Computed values

## nickel monoaluminide (110) covered by lanthanum lutetium oxide (100)
r²SCAN+rVV10 results
remark: this method missed its lab check
film's through-thickness static dielectric constant κ: 25.6

## P42/mnm MgF2(110) on Fm-3m Au(100)
r²SCAN+rVV10 results
remark: this method missed its lab check
film's through-thickness static dielectric constant κ: 5.39